Computed values

| formula | space group | system | theory | remark | result |
|---|---|---|---|---|---|
| Lu4P3Sb | Cmmm | - | HSE06 | - | DOS within ~0.2 eV of E_F 0.071 states/eV per atom |
| TiPdZn | P6_3/mmc | - | r2SCAN | - | incompressibility 149 GPa |
| Mg3HgO4 | Cmmm | - | SevenNet-l3i5 (machine-learned potential) | - | incompressibility 152 GPa |
| Ra2YbAg5S6 | C2/m | - | HSE06 | - | maximum magnitude of the atomic-sphere moment μ(Yb) 0.95 Bohr magnetons |
| NdSBr | P4/nmm | - | PBEsol | without LO-TO splitting | top zone-centre optical mode 263 cm⁻¹ |
| SrNiIn4(112) | Cmcm | top layer In, then Ni | r2SCAN | - | work function φ 3.73 eV |
| ZnGa2GeN4 | I-42m | substitutional O on the N site, in equilibrium with the host's decomposition products | r2SCAN with HSE06 band edges | - | ΔH_f (E_F = E_VBM + E_g/2) 0.09 eV |
| RbBiBe2F8 | R32 | - | r2SCAN shifted to the HSE06 gap + spin-orbit coupling | - | long-wavelength refractive index 1.51; high-frequency dielectric constant ε_∞ 2.28; real refractive index (589 nm) 1.52; zero-frequency electronic birefringence Δn(0) 0.016; 589 nm birefringence 0.016; Abbe no. 46 |
| AlAu3 | Pm-3m | - | EAM (force field) | - | softest optical mode frequency at q = 0 (negative if unstable) 75.16 cm⁻¹ |
| NaNpTiO6 | P-31c | - | r2SCAN | - | r2SCAN band gap without spin-orbit coupling 1.43 eV |
| K4BeP2 | R-3m | substitutional Si on the P site | DD-RSH-CAM | - | ε(+/0) − E_v 0.93 eV; E_c − ε(+/0) 1.74 eV; ε(0/−) − E_v 2.02 eV; E_c − ε(0/−) 0.64 eV |
| RbAuPuSe3 | Cmcm | - | r2SCAN+rVV10 | - | largest on-site spin moment (sphere-integrated) 4.32 Bohr magnetons |
| SrPd4Al6 | P-6m2 | - | r2SCAN | - | imaginary dielectric function ε_2 (interband only) at 3 eV 6.9; imaginary dielectric function ε_2 (interband only) at 5 eV 5.6 |
| P42/mnm RuO2(101) on P-62m CaAgAs(10-10) | - | - | r2SCAN+rVV10 | - | minimum atom–atom distance between film and substrate 2.14 Å; interface dipole (ID) 1.42 eV |
| LaPd3P2 | C2/m | - | r2SCAN | - | E_form -1.00 eV/atom |
| Ni5Sb2 | P-1 | substitutional Mn on the Ni site (site 3 of 4), 1 of 20 replaced | PBEsol | - | DOS within ~0.4 eV of E_F 0.752 states/eV per atom; spin polarization near E_F -4.86 %; total magnetization of the cell 3.931 Bohr magnetons; highest spin magnetic moment among all atomic sites 3.251 Bohr magnetons |